PBEsol run on Cs₂₄Pr₇CrO₂₄ (space group Cm) finished: density = 5.04 g/cm³, energy above competing phases = 92 meV/atom
r2SCAN run on In2B2N2SbAs (space group Cm) finished: density = 6.133 g/cm³, mean distance to the nearest neighbour = 1.867 Å, lattice constant a = 13.39 Å, lattice constant b = 3.526 Å, lattice constant c = 6.131 Å, β of the conventional cell = 117.1 °